Computed values

Na2HfBr6 (R-3)
functional: r²SCAN+rVV10
unit cell volume (hexagonal axes): 800.3 Å³
number of formula units Z: 3
volume per atom: 29.64 Å³